Computed values

Ca<sub>3</sub>In<sub>2</sub>Ge<sub>4</sub> (C2/m, No. 12) was studied in DFT (r2SCAN), where its states at the Fermi level equals 0.12 per eV per atom.
CaSiO3 (P21/m) was studied in r2SCAN + spin-orbit coupling, where its valence spin splitting equals 0.00 meV, its valence spin splitting coefficient α equals 0.00 eV Å, its conduction spin splitting equals 0.00 meV and its conduction spin splitting coefficient α equals 0.00 eV Å.
ordered Ta<sub>2.5</sub>Nb<sub>0.5</sub>Mn<sub>2</sub> (P4/mmm, No. 123) was studied in DFT (r2SCAN), where its bulk modulus equals 236 GPa.
Within r2SCAN+U shifted to the HSE06 gap, iron orthoniobate (C2/m, No. 12) is found to have an onset of direct absorption at 1 per μm of 3.84 eV, a computed onset above band gap of 0.15 eV, an onset of direct absorption at 10 per μm of 4.08 eV, a direct absorption at 589 nm of 0.00 per μm and an efficiency of an ideal solar cell 0.5 μm thick by direct absorption of 0.2 %.
HfNbF<sub>6</sub> (Fm-3m, No. 225) was studied in MS0 (remark: doubtful: a missing or small moment may come from starting with too little spin, or none), where its density of states within about 0.2 eV of the Fermi level equals 1.327 states/eV per atom.
Within hybrid DFT (HSE06), GdCoPbSi<sub>2</sub> (Aem2, No. 39) (at 7.5 gigapascals) is found to have a density of states within about 0.2 eV of the Fermi level of 0.278 states/eV per atom, a spin polarisation near the Fermi level of 2.65 % and a largest spin moment on one atom of 7.078 μB.
Pd<sub>8</sub>Pt<sub>2</sub>Zn (C2/m, No. 12) was studied in DFT (r2SCAN), where its field gradient Vzz (Zn) equals 0.40 ×10²¹ V/m², its field gradient's asymmetry (Zn) equals 0.38, its quadrupole coupling size (Zn) equals 1.18 MHz and its highest NQR line (Zn) equals 0.343 MHz.
Within r2SCAN+rVV10, NaCaScBr6 (P-31c) is found to have a hole mass (in the ab plane) of 8.1 m_e and a hole mass (along c) of 0.77 m_e.
SrAl<sub>2</sub>SiO<sub>3</sub>N<sub>2</sub> (P2<sub>1</sub>2<sub>1</sub>2<sub>1</sub>, No. 19) was studied in hybrid DFT (HSE06), where its computed band gap equals 5.29 eV.
Within DFT (r2SCAN), BaCu<sub>2</sub>Ge<sub>3</sub>O<sub>9</sub>·H<sub>2</sub>O (Cmcm, No. 63) is found to have an effective density of valence states at 300 K of 3.9e+20 per cm³, a distance to the next valence band of its spin of 0.00 eV and a distance to the valence top of the other spin of 0.39 eV.
Within DFT (r2SCAN), CaGa<sub>2</sub>As<sub>2</sub> (P6<sub>3</sub>/mmc, No. 194) is found to have an electronic permittivity of 11.9, an ionic permittivity of 6.04, a refractive index of 3.45, a birefringence of 0.130, a reflectance below the gap of 0.303 and an electronic polarisability of 21.4 Å³ per formula unit.
YAsO<sub>3</sub> (R3m, No. 160) was studied in DFT (r2SCAN), where its density equals 4.047 g/cm³, its mean distance to the nearest neighbour equals 1.875 Å, its lattice constant a equals 6.092 Å, its lattice constant c equals 8.113 Å and its mean distance from the Y site to its 6 nearest neighbours equals 2.293 Å.
Within r2SCAN+rVV10 with HSE06 band edges, Nb vacancy in Nb2PS10 (P21212) (site 4c at 0.21 0.75 0.43) (remark: further charges may be stable) is found to have a transition level above valence band (0/-1) of 0.76 eV, a transition level below conduction band (0/-1) of 1.60 eV, a transition level above valence band (-1/-2) of 1.77 eV and a transition level below conduction band (-1/-2) of 0.59 eV.
Ag4Au8Ga (Pmm2) was studied in DFT (r2SCAN), where its energy of formation equals -0.04 eV per atom.
Within DFT (r2SCAN), K2Cu2OsO6 (R-3m) is found to have an energy of formation of -1.20 eV per atom.
Within DFT (r2SCAN), AgMgVO<sub>4</sub> (I-4, No. 82) is found to have a static permittivity of 6.8.
Ti<sub>2</sub>TaGe (Fm-3m, No. 225) was studied in LDA (VWN), where its density of states within about 0.2 eV of the Fermi level equals 0.715 states/eV per atom and its mean Fermi velocity equals 3.435 10⁵ m/s.
The 121Sb Mössbauer resonance in Au<sub>5</sub>Ga<sub>2</sub>Sb<sub>2</sub> (P-1, No. 2) was studied in DFT (r2SCAN), where its isomer shift against InSb (Sb) equals -2.43 mm/s, its quadrupole coupling (Sb) equals 3.55 mm/s, its field gradient Vzz (Sb) equals -8.10 ×10²¹ V/m² and its field gradient's asymmetry (Sb) equals 0.57.
Within vdW-DF2, CaMg<sub>2</sub>Ir (Cmcm, No. 63) is found to have a density of states within about 0.2 eV of the Fermi level of 0.419 states/eV per atom.
NiPt<sub>3</sub> (P-3m1, No. 164) was studied in DFT (r2SCAN), where its shear modulus equals 83 GPa and its Young's modulus equals 222 GPa.
Within hybrid DFT (HSE06), Ho<sub>5</sub>Pt<sub>2</sub>Te<sub>2</sub> (Cmcm, No. 63) is found to have a volume of 26.1 Å³ per atom.
D03 triiron aluminide (ε_[110] = +1.5%, uniaxial) was studied in MS-B86bl (remark: doubtful: the cells may differ in a second way, such as a distortion that only some of them made, so their differences needn't come from the stated change), where its net moment equals 1.70 μB per atom. In experiments on unstrained Fe3Al (Fm-3m), the saturation moment per atom is 1.3 μB.
Y<sub>4</sub>RuNi<sub>3</sub> (I4/mmm, No. 139) was studied in DFT (PBEsol), where its density of states within about 0.4 eV of the Fermi level equals 0.607 states/eV per atom.
Zr<sub>2</sub>V<sub>2</sub>SnSi (P4mm, No. 99) was studied in DFT (r2SCAN), where its resistivity times mean free path along worst axis equals 46.4 ×10⁻¹⁶ Ω m².